Within DFT-PBEsol, H$_{6}$In$_{2}$Ra (R3m) is found to have a formation energy of 0.09 eV per atom.
Au$_{2}$Pt$_{3}$ (P$\bar{3}$m1) was studied in HISS, where its lowest optical phonon at the zone centre (negative if imaginary) equals 23.05 cm⁻¹.